According to LDA, B2NP (Amm2) (-4.5% axial strain in the [100] direction) has a strain energy of 28.50 meV/atom and a uniaxial normal stress (compression negative) of -17.00 GPa.
According to r²SCAN, GaAs–50% GaSb solid solution with 10^19.5 cm⁻³ Be doping, grown at 550 °C (anion share 0.3) has a log10 of the free hole concentration p in cm⁻³ of 19.50 and a dopant chemical potential relative to saturation of -0.190 eV.
According to r2SCAN, Mo2AsP (P-6m2) has a volume of 15.2 Å^3/atom.
At the vdW-DF-cx level, Bi4Po3 (R-3m) shows a net magnetic moment μ of 0.00 μB/atom.
According to a learned potential, which relaxed it where DFT didn't, CaIn6N (Pmmn) has a volume V from ML-potential-only geometry optimization of 22.84 Å^3/atom, a ΔE_f (MLIP-only relaxation) of -0.199 eV per atom and a MLIP E_hull (MLIP-relaxed structure) of 50 meV/atom.
At the rigid-ion Morse (force field) level, MgZnO2 (P-6m2) (-2% axial strain in the [1-100] direction) shows a lowest zone-centre optic mode frequency (negative when imaginary) of 216.5 1/cm.
According to PBE, K2Se (Fm-3m) (at the lattice parameters of K2Te) has a calculated energy band gap of 1.69 eV.
Measurements on PtSn (P63/mmc) find a band gap of 0 eV (B8_1, a metal, no gap). At the LAK level, hexagonal PtSn shows a calculated energy band gap of 0.00 eV.
At the r²SCAN, with polar phonons by Feynman's polaron level, Li5Zn2P3 (P3m1) shows an electron large-polaron effective mass of 0.411 m0.
At the r2SCAN level, TiWRuC (P-6m2) shows a mass density of 11.34 g/cm^3, a mean NN distance of 2.256 Å, a unit-cell parameter a of 2.959 Å, a unit-cell parameter c of 13.32 Å and a ⟨d_NN⟩ (Ru site, 12-fold coordination) of 2.831 Å.
According to PBE, Sc2As (P4/nmm) has a mass density of 4.56 g/cm^3, an energy relative to competing phases of 12 meV/atom, an atomization energy per atom of 4.72 eV per atom and a DOS(E_F) of 0.80 per eV per atom.
At the HSE06@PBE level, AuAlAsBr (Cc) shows a calculated direct band gap of 2.006 eV.
At the r2SCAN level, V3CAs (Pnma) (no spin) shows a mass density of 6.69 g/cm^3, an atomization energy per atom of 5.49 eV per atom and a DOS(E_F) of 0.75 per eV per atom.
According to r²SCAN+rVV10, CdZnSe2 (P3m1) has a volume of 25.3 Å^3/atom.
At the PBE+D3(BJ) level, an atomically thin sheet of bulk Janus 3R-MoSSe (number of layers: 3) shows a cleavage energy of 0.63 J/m2.
According to G0W0 from r²SCAN, Te6BrCl2 (Cm) (start: r²SCAN) has a lowest direct r2SCAN+G0W0 bandgap of 1.15 eV and an offset of the smallest direct gap above the band gap in G0W0 starting from r2SCAN of 0.09 eV.